Simulation summary

1. In2Te3 (Imm2): r2SCAN+rVV10 mean on site force constant (In) 113 N/m, mean on site force constant (Te) 93 N/m
2. BaCaCdSb2 (Cmc2_1, no. 36): r2SCAN+rVV10 mean on site force constant (Ba) 53 N/m, mean on site force constant (Ca) 64 N/m, mean on site force constant (Cd) 68 N/m, mean on site force constant (Sb) 86 N/m
3. AgSnTeO6 (C2/c, no. 15): r2SCAN mean on site force constant (Ag) 137 N/m, mean on site force constant (Sn) 413 N/m, mean on site force constant (Te) 681 N/m, mean on site force constant (O) 227 N/m
4. Ag6GeO4(SO4) (I4_1/amd, no. 141): r2SCAN mean on site force constant (Ag) 90 N/m, mean on site force constant (Ge) 528 N/m, mean on site force constant (S) 1112 N/m, mean on site force constant (O) 273 N/m
5. Tb2Te4O11 (C2/c, no. 15): r2SCAN mean on site force constant (Tb) 214 N/m, mean on site force constant (Te) 467 N/m, mean on site force constant (O) 204 N/m
6. KEuMo2O8 (P-1, no. 2): r2SCAN mean on site force constant (K) 47 N/m, mean on site force constant (Eu) 172 N/m, mean on site force constant (Mo) 899 N/m, mean on site force constant (O) 245 N/m
7. α-Co2P2O7: r2SCAN+U mean on site force constant (Co) 165 N/m, mean on site force constant (P) 1005 N/m, mean on site force constant (O) 365 N/m
8. Rb2Ba3Cu2Sb2S10 (C2/m): r2SCAN+rVV10 mean on site force constant (Rb) 27 N/m, mean on site force constant (Ba) 62 N/m, mean on site force constant (Cu) 68 N/m, mean on site force constant (Sb) 184 N/m, mean on site force constant (S) 104 N/m
9. Ag3AsS4 (Pmn2_1, no. 31): r2SCAN mean on site force constant (Ag) 43 N/m, mean on site force constant (As) 266 N/m, mean on site force constant (S) 123 N/m
10. KAs4O6(N3) (P6/mmm): r2SCAN mean on site force constant (K) 19 N/m, mean on site force constant (As) 390 N/m, mean on site force constant (O) 253 N/m, mean on site force constant (N) 648 N/m
11. Ge2SeS (Pmc21): r2SCAN+rVV10 mean on site force constant (Ge) 96 N/m, mean on site force constant (Se) 108 N/m, mean on site force constant (S) 105 N/m
12. ScHfTaO6 (P4_2nm, no. 102): r2SCAN mean on site force constant (Sc) 235 N/m, mean on site force constant (Hf) 344 N/m, mean on site force constant (Ta) 454 N/m, mean on site force constant (O) 218 N/m